Calculated properties

We ran r2SCAN+U on the (001) RhVO4 surface in P2_1, #4 (on: cation) and found that its E_ads(CO) on a metal or metalloid ion is -1.90 eV, its E_ads(H2O) on a metal or metalloid ion is -1.77 eV and its ΔΔE_ads(CO − H2O) at a metal/metalloid ion site is -0.13 eV.